Computed values

SnCd₂Pb₂Te₅ (R3m) by r²SCAN -> volume of the conventional unit cell (hexagonal axes) 945.9 Å³, number of atoms in the cell 30
Rh₅TiMg₂B₂ (P4/mbm) by r²SCAN -> volume of the conventional unit cell 258.8 Å³, number of formula units Z 2, volume per atom 12.94 Å³
L12 TiPt3 (Pm-3m) by EAM (force field) -> volume of the conventional unit cell 61.96 Å³, number of formula units Z 1
SrGe4 (P-3m1) by r²SCAN+rVV10 -> volume of the conventional unit cell (Z = 3) 361.8 Å³, volume per atom 24.12 Å³
Cu₄BaAs₂ (R3̄m) by r²SCAN+rVV10 -> volume of the conventional unit cell (hexagonal axes) 369.6 Å³, number of formula units Z 3
ordered Cd₀.₂₅Zn₀.₇₅Te (Pmm2) by Stillinger-Weber (force field) -> volume of the conventional unit cell 237.6 Å³, number of atoms in the cell 8
NiCs₂O₃ (P1̄) by r²SCAN+U -> volume of the conventional unit cell (Z = 2) 260.0 Å³
Pb₂Pd (I4/mcm) by HSE06 -> volume of the conventional unit cell 281.8 Å³, number of formula units Z 4
hexagonal BN by LDA -> volume of the conventional unit cell 35.02 Å³, number of formula units Z 2
ordered Mg₀.₅Cd₀.₅Ag (Fm3̄m) by WC -> volume of the conventional unit cell (16 atoms) 286.3 Å³
elpasolite GdLiCs₂Br₆ by r²SCAN+rVV10 -> volume of the conventional unit cell (Z = 4) 1332 Å³
Al₂PAs (P3m1) by SevenNet-0 (machine-learned potential) -> volume of the conventional unit cell 265.2 Å³, number of formula units Z 3, volume per atom 22.10 Å³
TiHgK₂O₄ (Amm2) by r²SCAN+rVV10 -> volume of the conventional unit cell (16 atoms) 252.2 Å³, volume per atom 15.76 Å³
LiBi2 (P4/mmm) by r²SCAN+rVV10 -> volume of the conventional unit cell (Z = 1) 80.46 Å³
YCuZn12 (Fm-3c) by LDA -> volume of the conventional unit cell 1587 Å³, number of atoms in the cell 112
Ag₂RuW (Cmcm) by HSE06 -> volume of the conventional unit cell 252.5 Å³, number of atoms in the cell 16